Q: What does HSE06 give for W on As's site in Cd3(AsO4)2 (space group P21/c) (site 4e at 0.39 0.09 0.19)?
A: The trap level E_t − E_v (1+/0) is 3.47 eV and the trap depth E_c − E_t (1+/0) is 0.04 eV.

Task: estimate the r2SCAN+rVV10 with HSE06 band edges result for a Mg-on-Li substitution (Mg_Li) in Br₄CuLi₂Na (space group #121).
Answer: trap level E_t − E_v (1+/0) 3.12 eV, trap depth E_c − E_t (1+/0) 0.91 eV, trap level E_t − E_v (0/1-) 3.13 eV and trap depth E_c − E_t (0/1-) 0.90 eV

Q: What does r2SCAN with HSE06 band edges give for an Ag antisite on the Au site (Ag_Au) in AgAuO₂ (space group #14) (remark: further charges may be stable)?
A: The trap level E_t − E_v (0/1-) is 1.44 eV and the trap depth E_c − E_t (0/1-) is 0.37 eV.

Q: What does HSE06 give for the Se vacancy (V_Se) in ordered CuAlTe₀.₅Se₁.₅ (space group #5) (on the 4c site with fractional coordinates (0.25, 0.26, 0.75)) (remark: further charges may be stable)?
A: The trap level E_t − E_v (2+/0) is 0.48 eV, the trap depth E_c − E_t (2+/0) is 1.61 eV, the trap level E_t − E_v (0/1-) is 1.32 eV, the trap depth E_c − E_t (0/1-) is 0.77 eV, the trap level E_t − E_v (1-/2-) is 1.86 eV and the trap depth E_c − E_t (1-/2-) is 0.23 eV.

Q: What does r²SCAN give for a B–F defect pair (B_Be–F_O) in wurtzite BeO (remark: B_Be–F_O can rearrange into a lower defect)?
A: The trap level E_t − E_v (2+/1+) is 5.02 eV, the trap level E_t − E_v (1+/0) is 5.49 eV, the trap level E_t − E_v (0/1-) is 6.78 eV and the trap level E_t − E_v (1-/2-) is 7.00 eV.

Task: estimate the r2SCAN with HSE06 band edges result for a Cl-on-O substitution (Cl_O) in BaGa₄O₇ (space group #31) (4b site (0.13, 0.72, 0.86)) (remark: further charges may be stable).
Answer: trap level E_t − E_v (1+/1-) 4.53 eV

Task: estimate the HSE06 result for the O vacancy (V_O) in CsNaO₃Ti (space group #63) (8e site (0.29, 0, 0)) (remark: further charges may be stable).
Answer: trap level E_t − E_v (2+/1+) 3.25 eV, trap depth E_c − E_t (2+/1+) 1.91 eV, trap level E_t − E_v (1+/0) 3.76 eV and trap depth E_c − E_t (1+/0) 1.40 eV

Task: estimate the HSE06 result for B on Mg's site next to a vacancy of O in MgO (space group Fm-3m) (remark: B_Mg–v_O can rearrange into a lower defect).
Answer: trap level E_t − E_v (0/1-) 5.76 eV and trap depth E_c − E_t (0/1-) 0.78 eV

Task: estimate the r2SCAN with HSE06 band edges result for a F-on-O substitution (F_O) in rutile HfO₂.
Answer: trap level E_t − E_v (1+/0) 5.14 eV and trap depth E_c − E_t (1+/0) 0.49 eV

Q: What does HSE06 give for an Al antisite on the C site (Al_C) in Al₄CO₄ (space group #36) (remark: further charges may be stable)?
A: The trap level E_t − E_v (3+/1+) is 2.26 eV, the trap depth E_c − E_t (3+/1+) is 2.93 eV, the trap level E_t − E_v (1+/1-) is 3.47 eV and the trap depth E_c − E_t (1+/1-) is 1.72 eV.

Q: What does HSE06 give for P on Si's site in orthorhombic BeSiN2 (space group Pna21)?
A: The trap level E_t − E_v (1+/1-) is 5.31 eV, the trap depth E_c − E_t (1+/1-) is 1.19 eV, the trap level E_t − E_v (1-/3-) is 6.19 eV and the trap depth E_c − E_t (1-/3-) is 0.31 eV.

Task: estimate the HSE06 result for a W-on-Nb substitution (W_Nb) in InNbO₄ (space group #12) (remark: further charges may be stable).
Answer: trap level E_t − E_v (1+/0) 3.91 eV and trap depth E_c − E_t (1+/0) 1.14 eV

Q: What does HSE06 give for the S vacancy (V_S) in AuBaLaS₂Se (space group #63) (remark: further charges may be stable)?
A: The trap level E_t − E_v (2+/0) is 0.84 eV and the trap depth E_c − E_t (2+/0) is 1.59 eV.

Q: What does HSE06 give for a Ru-on-In substitution (Ru_In) in amorphous In₀.₄O₀.₆ (arithmetic mean over sites) (remark: this method failed its lab check; a learned potential made the glass; often metastable)?
A: The trap level E_t − E_v (1+/0) is 2.62 eV and the trap depth E_c − E_t (1+/0) is -0.50 eV.

Task: estimate the HSE06 result for an Al-on-Zn substitution (Al_Zn) in Mo₂O₇Zn (space group #4) (remark: further charges may be stable).
Answer: trap level E_t − E_v (1+/0) 4.02 eV and trap depth E_c − E_t (1+/0) 0.83 eV

Q: What does r2SCAN+rVV10 with HSE06 band edges give for Sc on Ba's site in BaAgScSe3 (space group P21/m)?
A: The trap level E_t − E_v (1+/0) is 1.39 eV and the trap depth E_c − E_t (1+/0) is 0.03 eV.

Q: What does HSE06 give for Te on Zn's site in Zn5TeSe4 (space group I-4m2) (site 4e at 0 0 0.19) (remark: further charges may be stable)?
A: The trap level E_t − E_v (2+/1+) is 0.37 eV, the trap depth E_c − E_t (2+/1+) is 1.70 eV, the trap level E_t − E_v (1+/0) is 0.63 eV, the trap depth E_c − E_t (1+/0) is 1.44 eV, the trap level E_t − E_v (0/2-) is 1.88 eV and the trap depth E_c − E_t (0/2-) is 0.18 eV.

Q: What does r2SCAN with HSE06 band edges give for the Si vacancy (V_Si) in LiN₃Si₂ (space group #36)?
A: The trap level E_t − E_v (3-/4-) is 4.07 eV and the trap depth E_c − E_t (3-/4-) is 2.43 eV.

Q: What does r2SCAN with HSE06 band edges give for the F vacancy (Vac_F) in FO₁₂Sr₅V₃ (space group #176) (remark: further charges may be stable)?
A: The trap level E_t − E_v (1+/0) is 4.69 eV and the trap depth E_c − E_t (1+/0) is 0.97 eV.

Task: estimate the r2SCAN with HSE06 band edges result for Zn vacancy in 10H-ZnS (space group P63mc) (site 2b at 1/3 2/3 0.1).
Answer: trap level E_t − E_v (1-/2-) 1.33 eV and trap depth E_c − E_t (1-/2-) 2.05 eV

Q: What does HSE06 give for Se on As's site in Ba2SrAs4 (space group Fdd2) (site 16b at 0.09 0.33 1.0)?
A: The trap level E_t − E_v (1+/0) is 0.54 eV, the trap depth E_c − E_t (1+/0) is 0.64 eV, the trap level E_t − E_v (0/1-) is 0.74 eV and the trap depth E_c − E_t (0/1-) is 0.44 eV.

Task: estimate the HSE06 result for the S vacancy (V_S) in Ag₂HgS₄Si (space group #121).
Answer: trap level E_t − E_v (2+/0) 0.71 eV and trap depth E_c − E_t (2+/0) 0.82 eV

Task: estimate the r2SCAN with HSE06 band edges result for a N-on-P substitution (N_P) in marcasite-type FeP₂ (space group #58).
Answer: trap level E_t − E_v (1+/0) 0.70 eV and trap depth E_c − E_t (1+/0) 0.87 eV

Q: What does HSE06 give for interstitial Si (Siᵢ) in O₆Si₂Zr (space group #15)?
A: The trap level E_t − E_v (0/1-) is 5.45 eV, the trap depth E_c − E_t (0/1-) is 1.33 eV, the trap level E_t − E_v (1-/2-) is 5.75 eV and the trap depth E_c − E_t (1-/2-) is 1.04 eV.